According to r2SCAN meta-GGA, MgRbAsCl<sub>6</sub> in P312, no. 149 has a volume of the conventional unit cell of 269.7 Å³ and a number of atoms in the cell of 9.